Calculated properties

monoclinic zirconia (#14), Ba at the Zr position
functional: DFT-r2SCAN
remark: the host may rearrange around Ba_Zr(0)
metastable transition level above valence band (0/-1): 0.84 eV

wurtzite aluminum nitride, C at the N position complexed with Ga at the Al position
functional: DFT-r2SCAN
metastable transition level above valence band (+4/+3): -0.15 eV
metastable transition level above valence band (+3/+2): -0.36 eV